r2SCAN gives Hf2FeGe in P21/m, no. 11 a bare plasma frequency ωpl of 2.02 eV, a root mean square (RMS) electron velocity on the Fermi surface of 2.46 ×10⁵ m/s, an electrical resistivity times electron MFP of 31.8 ×10⁻¹⁶ Ω m², a lowest free-carrier plasma energy of 1.54 eV, a largest intraband plasma frequency of 2.41 eV and a product of resistivity and electron mean free path along the most favourable axis of 24.1 ×10⁻¹⁶ Ω m².

r2SCAN predicts that La2Cu15Zn2 in R-3m, no. 166 has a bare plasma frequency ωpl of 3.65 eV, a root mean square (RMS) electron velocity on the Fermi surface of 3.74 ×10⁵ m/s, an electrical resistivity times electron MFP of 15.1 ×10⁻¹⁶ Ω m², a lowest free-carrier plasma energy of 3.43 eV, a largest intraband plasma frequency of 4.04 eV and a product of resistivity and electron mean free path along the most favourable axis of 13.2 ×10⁻¹⁶ Ω m².

r2SCAN gives LaRh2GeP in P4/nmm, no. 129 a bare plasma frequency ωpl of 3.72 eV, a root mean square (RMS) electron velocity on the Fermi surface of 4.08 ×10⁵ m/s, an electrical resistivity times electron MFP of 15.5 ×10⁻¹⁶ Ω m², a lowest free-carrier plasma energy of 2.22 eV, a largest intraband plasma frequency of 4.27 eV and a product of resistivity and electron mean free path along the most favourable axis of 11.9 ×10⁻¹⁶ Ω m².

r2SCAN predicts that MgFeRuP2 in I-4m2 has a bare plasma frequency ωpl of 2.55 eV, a root mean square (RMS) electron velocity on the Fermi surface of 2.66 ×10⁵ m/s, an electrical resistivity times electron MFP of 22.1 ×10⁻¹⁶ Ω m², a lowest free-carrier plasma energy of 2.41 eV, a largest intraband plasma frequency of 2.62 eV and a product of resistivity and electron mean free path along the most favourable axis of 21.1 ×10⁻¹⁶ Ω m².

r2SCAN predicts that HfTaMo6 in Amm2, no. 38 has a bare plasma frequency ωpl of 6.71 eV, a root mean square (RMS) electron velocity on the Fermi surface of 7.34 ×10⁵ m/s, an electrical resistivity times electron MFP of 8.52 ×10⁻¹⁶ Ω m², a lowest free-carrier plasma energy of 6.33 eV, a largest intraband plasma frequency of 7.18 eV and a product of resistivity and electron mean free path along the most favourable axis of 7.64 ×10⁻¹⁶ Ω m².

r2SCAN predicts that Ti3CS3 in P21/m, no. 11 has a bare plasma frequency ωpl of 1.95 eV, a root mean square (RMS) electron velocity on the Fermi surface of 2.84 ×10⁵ m/s, an electrical resistivity times electron MFP of 40.2 ×10⁻¹⁶ Ω m², a lowest free-carrier plasma energy of 0.79 eV, a largest intraband plasma frequency of 3.08 eV and a product of resistivity and electron mean free path along the most favourable axis of 16.8 ×10⁻¹⁶ Ω m².

r2SCAN gives CaSc6Se8 in Fm-3m, no. 225 a bare plasma frequency ωpl of 3.97 eV, a root mean square (RMS) electron velocity on the Fermi surface of 6.03 ×10⁵ m/s and an electrical resistivity times electron MFP of 19.8 ×10⁻¹⁶ Ω m².

r2SCAN+rVV10 predicts that Y6GaTe5 in C2/m, no. 12 has a bare plasma frequency ωpl of 3.62 eV, a root mean square (RMS) electron velocity on the Fermi surface of 5.87 ×10⁵ m/s, an electrical resistivity times electron MFP of 22.8 ×10⁻¹⁶ Ω m², a lowest free-carrier plasma energy of 3.51 eV, a largest intraband plasma frequency of 3.77 eV and a product of resistivity and electron mean free path along the most favourable axis of 20.4 ×10⁻¹⁶ Ω m².